Sr2CaMgO4 in Cmmm / LDA / mean electronic relative permittivity 3.880 / long-wavelength refractive index (mean over directions) 1.970
orthorhombic ordered In₀.₈Al₀.₂P in #44 / PBEsol (remark: doubtful) / mean electronic relative permittivity 10.52 / mean lattice thermal conductivity at 300 K 25.61 W/(m K) / mean lattice thermal conductivity at 300 K with a single isotope of each element 25.70 W/(m K) / long-wavelength refractive index (mean over directions) 3.244
pyrochlore Lu2Ti2O7 in Fd-3m, at 1.5 GPa / r2SCAN / mean electronic relative permittivity 5.473 / long-wavelength refractive index (mean over directions) 2.339 / birefringence (extraordinary less ordinary index) 0.000
monoclinic Bi₂InSe₄Cl in #12 / PBEsol (remark: doubtful) / mean electronic relative permittivity 13.98 / long-wavelength refractive index (mean over directions) 3.739
monoclinic Na₆In₂As₃P in #8 / r2SCAN (remark: doubtful) / mean electronic relative permittivity 7.546 / long-wavelength refractive index (mean over directions) 2.747
triclinic Hg₂SiSe₃S in #1 / r2SCAN / mean electronic relative permittivity 7.975 / long-wavelength refractive index (mean over directions) 2.824
trigonal Ag₂AlGaO₄ in #164, (1,1) superlattice / PBEsol / mean electronic relative permittivity 6.092 / mean lattice thermal conductivity at 300 K 27.48 W/(m K) / lattice thermal conductivity across the c axis at 300 K 27.96 W/(m K) / lattice thermal conductivity along the c axis at 300 K 26.51 W/(m K) / mean lattice thermal conductivity at 300 K with a single isotope of each element 27.89 W/(m K) / long-wavelength refractive index (mean over directions) 2.468
triclinic KSeO₄ in #2 / PBEsol / mean electronic relative permittivity 2.499 / long-wavelength refractive index (mean over directions) 1.581
rhombohedral RbCs₄AuP₂ in #166 / PBEsol (remark: doubtful) / mean electronic relative permittivity 7.336 / long-wavelength refractive index (mean over directions) 2.708
BeZn3S2Te2 in Amm2 / PBEsol (remark: doubtful) / mean electronic relative permittivity 7.461 / long-wavelength refractive index (mean over directions) 2.731
tetragonal NaAgGaBO₄ in #82 / PBEsol / mean electronic relative permittivity 3.974 / long-wavelength refractive index (mean over directions) 1.994
orthorhombic SrGe₂Te₃ in #71 / EV93 (remark: doubtful) / mean electronic relative permittivity 24.35 / long-wavelength refractive index (mean over directions) 4.934